Task: estimate the r2SCAN result for Mg2ZnTeO6 [R3].
Answer: vibrational free energy (50 K) 73 meV/atom, vibrational free energy (100 K) 72 meV/atom, vibrational free energy (200 K) 65 meV/atom, vibrational free energy (298 K) 51 meV/atom, vibrational free energy (600 K) -25 meV/atom and vibrational free energy (1000 K) -181 meV/atom

Q: What does r2SCAN give for ilmenite-type MgSnO3?
A: The vibrational free energy (50 K) is 71 meV/atom, the vibrational free energy (100 K) is 70 meV/atom, the vibrational free energy (200 K) is 64 meV/atom, the vibrational free energy (298 K) is 50 meV/atom, the vibrational free energy (600 K) is -26 meV/atom and the vibrational free energy (1000 K) is -182 meV/atom.

Q: What does r2SCAN give for samarium chromium sulfide (SmCrS3) [Pnma, orthorhombic]?
A: The vibrational free energy (50 K) is 41 meV/atom, the vibrational free energy (100 K) is 38 meV/atom, the vibrational free energy (200 K) is 24 meV/atom, the vibrational free energy (298 K) is 1 meV/atom, the vibrational free energy (600 K) is -113 meV/atom and the vibrational free energy (1000 K) is -323 meV/atom.

Q: What does r2SCAN give for Zn2Sn2As3N [C2, monoclinic]?
A: The vibrational free energy (50 K) is 36 meV/atom, the vibrational free energy (100 K) is 32 meV/atom, the vibrational free energy (200 K) is 13 meV/atom, the vibrational free energy (298 K) is -16 meV/atom, the vibrational free energy (600 K) is -146 meV/atom and the vibrational free energy (1000 K) is -377 meV/atom.

Task: estimate the r2SCAN result for η-Ti3NiAl2N.
Answer: vibrational free energy (50 K) 56 meV/atom, vibrational free energy (100 K) 55 meV/atom, vibrational free energy (200 K) 47 meV/atom, vibrational free energy (298 K) 30 meV/atom, vibrational free energy (600 K) -60 meV/atom and vibrational free energy (1000 K) -236 meV/atom

Q: What does r2SCAN+rVV10 give for thallium actinium iodide (TlAcI) [R-3m, rhombohedral]?
A: The vibrational free energy (50 K) is 12 meV/atom, the vibrational free energy (100 K) is 1 meV/atom, the vibrational free energy (200 K) is -35 meV/atom, the vibrational free energy (298 K) is -84 meV/atom, the vibrational free energy (600 K) is -278 meV/atom and the vibrational free energy (1000 K) is -595 meV/atom.

Task: estimate the r2SCAN+U result for CaMn2F6 [P42/mnm].
Answer: vibrational free energy (50 K) 44 meV/atom, vibrational free energy (100 K) 42 meV/atom, vibrational free energy (200 K) 29 meV/atom, vibrational free energy (298 K) 6 meV/atom, vibrational free energy (600 K) -105 meV/atom and vibrational free energy (1000 K) -310 meV/atom

Task: estimate the r2SCAN result for Ti6O [P-31m].
Answer: vibrational free energy (50 K) 47 meV/atom, vibrational free energy (100 K) 45 meV/atom, vibrational free energy (200 K) 34 meV/atom, vibrational free energy (298 K) 14 meV/atom, vibrational free energy (600 K) -89 meV/atom and vibrational free energy (1000 K) -284 meV/atom

Q: What does r2SCAN+U give for yttrium titanium oxide (YTiO3) [Cc, monoclinic]?
A: The vibrational free energy (50 K) is 64 meV/atom, the vibrational free energy (100 K) is 63 meV/atom, the vibrational free energy (200 K) is 55 meV/atom, the vibrational free energy (298 K) is 40 meV/atom, the vibrational free energy (600 K) is -43 meV/atom and the vibrational free energy (1000 K) is -209 meV/atom.

Task: estimate the r2SCAN result for calcium scandium tantalum oxide (Ca2ScTaO6) [P21/m, monoclinic].
Answer: vibrational free energy (50 K) 63 meV/atom, vibrational free energy (100 K) 62 meV/atom, vibrational free energy (200 K) 53 meV/atom, vibrational free energy (298 K) 36 meV/atom, vibrational free energy (600 K) -51 meV/atom and vibrational free energy (1000 K) -223 meV/atom

Q: What does r2SCAN+rVV10 give for Ca3SbP [Pmmn]?
A: The vibrational free energy (50 K) is 29 meV/atom, the vibrational free energy (100 K) is 25 meV/atom, the vibrational free energy (200 K) is 5 meV/atom, the vibrational free energy (298 K) is -26 meV/atom, the vibrational free energy (600 K) is -164 meV/atom and the vibrational free energy (1000 K) is -407 meV/atom.

Task: estimate the r2SCAN result for Mn4P6ON12 [I-43m, cubic].
Answer: vibrational free energy (50 K) 102 meV/atom, vibrational free energy (100 K) 101 meV/atom, vibrational free energy (200 K) 96 meV/atom, vibrational free energy (298 K) 85 meV/atom, vibrational free energy (600 K) 23 meV/atom and vibrational free energy (1000 K) -109 meV/atom

Task: estimate the r2SCAN result for Na2UO2Se2 [C2/m, monoclinic].
Answer: vibrational free energy (50 K) 37 meV/atom, vibrational free energy (100 K) 32 meV/atom, vibrational free energy (200 K) 11 meV/atom, vibrational free energy (298 K) -20 meV/atom, vibrational free energy (600 K) -157 meV/atom and vibrational free energy (1000 K) -397 meV/atom

Task: estimate the r2SCAN+rVV10 result for CH5B9Br5Cs [P4/nmm].
Answer: vibrational free energy (50 K) 131 meV/atom, vibrational free energy (100 K) 128 meV/atom, vibrational free energy (200 K) 116 meV/atom, vibrational free energy (298 K) 99 meV/atom, vibrational free energy (600 K) 19 meV/atom and vibrational free energy (1000 K) -132 meV/atom

Q: What does r2SCAN give for NaTlO2 [R-3m]?
A: The vibrational free energy (50 K) is 45 meV/atom, the vibrational free energy (100 K) is 43 meV/atom, the vibrational free energy (200 K) is 29 meV/atom, the vibrational free energy (298 K) is 6 meV/atom, the vibrational free energy (600 K) is -104 meV/atom and the vibrational free energy (1000 K) is -309 meV/atom.

Task: estimate the r2SCAN result for BiMgO(PO4) [P21/c, monoclinic].
Answer: vibrational free energy (50 K) 81 meV/atom, vibrational free energy (100 K) 79 meV/atom, vibrational free energy (200 K) 70 meV/atom, vibrational free energy (298 K) 54 meV/atom, vibrational free energy (600 K) -27 meV/atom and vibrational free energy (1000 K) -188 meV/atom

Task: estimate the r2SCAN+rVV10 result for alpha-MnTe.
Answer: vibrational free energy (50 K) 20 meV/atom, vibrational free energy (100 K) 13 meV/atom, vibrational free energy (200 K) -13 meV/atom, vibrational free energy (298 K) -52 meV/atom, vibrational free energy (600 K) -215 meV/atom and vibrational free energy (1000 K) -490 meV/atom

Q: What does r2SCAN+U give for ZnAlCrO4 [Imma]?
A: The vibrational free energy (50 K) is 80 meV/atom, the vibrational free energy (100 K) is 79 meV/atom, the vibrational free energy (200 K) is 74 meV/atom, the vibrational free energy (298 K) is 62 meV/atom, the vibrational free energy (600 K) is -6 meV/atom and the vibrational free energy (1000 K) is -150 meV/atom.

Task: estimate the r2SCAN result for Zn2P2S7 [C2, monoclinic].
Answer: vibrational free energy (50 K) 48 meV/atom, vibrational free energy (100 K) 45 meV/atom, vibrational free energy (200 K) 31 meV/atom, vibrational free energy (600 K) -104 meV/atom and vibrational free energy (1000 K) -309 meV/atom

Task: estimate the r2SCAN+rVV10 result for bismuth indium selenide (BiIn2Se4) [P4/nnc, tetragonal].
Answer: vibrational free energy (50 K) 21 meV/atom, vibrational free energy (100 K) 14 meV/atom, vibrational free energy (200 K) -13 meV/atom, vibrational free energy (298 K) -52 meV/atom, vibrational free energy (600 K) -216 meV/atom and vibrational free energy (1000 K) -493 meV/atom

Task: estimate the r2SCAN result for LaHfSbO6 [P312, trigonal].
Answer: vibrational free energy (50 K) 64 meV/atom, vibrational free energy (100 K) 62 meV/atom, vibrational free energy (200 K) 52 meV/atom, vibrational free energy (298 K) 34 meV/atom, vibrational free energy (600 K) -57 meV/atom and vibrational free energy (1000 K) -234 meV/atom

Task: estimate the r2SCAN+rVV10 result for NaPrTe2 [Fd-3m].
Answer: vibrational free energy (50 K) 18 meV/atom, vibrational free energy (100 K) 11 meV/atom, vibrational free energy (200 K) -18 meV/atom, vibrational free energy (298 K) -59 meV/atom, vibrational free energy (600 K) -229 meV/atom and vibrational free energy (1000 K) -514 meV/atom

Q: What does r2SCAN give for gold aluminum chromium sulfide (AuAlCr4S8) [F-43m, cubic]?
A: The vibrational free energy (50 K) is 46 meV/atom, the vibrational free energy (100 K) is 44 meV/atom, the vibrational free energy (200 K) is 32 meV/atom, the vibrational free energy (298 K) is 11 meV/atom, the vibrational free energy (600 K) is -95 meV/atom and the vibrational free energy (1000 K) is -294 meV/atom.

Task: estimate the r2SCAN result for mullite-type Al5O6(BO3).
Answer: vibrational free energy (50 K) 100 meV/atom, vibrational free energy (100 K) 100 meV/atom, vibrational free energy (200 K) 95 meV/atom, vibrational free energy (298 K) 86 meV/atom, vibrational free energy (600 K) 28 meV/atom and vibrational free energy (1000 K) -99 meV/atom

Q: What does r2SCAN give for CaCr2O7 [P21]?
A: The vibrational free energy (50 K) is 75 meV/atom, the vibrational free energy (100 K) is 72 meV/atom, the vibrational free energy (200 K) is 59 meV/atom, the vibrational free energy (298 K) is 38 meV/atom, the vibrational free energy (600 K) is -58 meV/atom and the vibrational free energy (1000 K) is -240 meV/atom.

Q: What does r2SCAN give for Eu2Sn2O7 [Fd-3m]?
A: The vibrational free energy (50 K) is 62 meV/atom, the vibrational free energy (100 K) is 60 meV/atom, the vibrational free energy (200 K) is 50 meV/atom, the vibrational free energy (298 K) is 33 meV/atom, the vibrational free energy (600 K) is -58 meV/atom and the vibrational free energy (1000 K) is -235 meV/atom.

Task: estimate the r2SCAN+rVV10 result for K2PdBrCl3 [Amm2, orthorhombic].
Answer: vibrational free energy (50 K) 26 meV/atom, vibrational free energy (100 K) 20 meV/atom, vibrational free energy (200 K) -4 meV/atom, vibrational free energy (298 K) -40 meV/atom, vibrational free energy (600 K) -192 meV/atom and vibrational free energy (1000 K) -453 meV/atom

Q: What does r2SCAN give for lithium gallium nitride (Li3GaN2) [Ia-3, cubic]?
A: The vibrational free energy (50 K) is 79 meV/atom, the vibrational free energy (100 K) is 78 meV/atom, the vibrational free energy (200 K) is 74 meV/atom, the vibrational free energy (298 K) is 63 meV/atom, the vibrational free energy (600 K) is -4 meV/atom and the vibrational free energy (1000 K) is -147 meV/atom.

Task: estimate the r2SCAN+rVV10 result for NO3Br [P212121, orthorhombic].
Answer: vibrational free energy (50 K) 91 meV/atom, vibrational free energy (100 K) 88 meV/atom, vibrational free energy (200 K) 73 meV/atom, vibrational free energy (298 K) 52 meV/atom, vibrational free energy (600 K) -44 meV/atom and vibrational free energy (1000 K) -222 meV/atom

Q: What does r2SCAN give for Cr5SnSe8 [Cm]?
A: The vibrational free energy (50 K) is 29 meV/atom, the vibrational free energy (100 K) is 25 meV/atom, the vibrational free energy (200 K) is 4 meV/atom, the vibrational free energy (298 K) is -28 meV/atom, the vibrational free energy (600 K) is -167 meV/atom and the vibrational free energy (1000 K) is -412 meV/atom.

Q: What does r2SCAN give for CuGe2P3 [Imm2, orthorhombic]?
A: The vibrational free energy (50 K) is 46 meV/atom, the vibrational free energy (100 K) is 43 meV/atom, the vibrational free energy (200 K) is 30 meV/atom, the vibrational free energy (600 K) is -102 meV/atom and the vibrational free energy (1000 K) is -304 meV/atom.

Q: What does r2SCAN give for LiTiO(AsO4) [Pnma, orthorhombic]?
A: The vibrational free energy (50 K) is 76 meV/atom, the vibrational free energy (100 K) is 75 meV/atom, the vibrational free energy (200 K) is 67 meV/atom, the vibrational free energy (298 K) is 52 meV/atom, the vibrational free energy (600 K) is -27 meV/atom and the vibrational free energy (1000 K) is -186 meV/atom.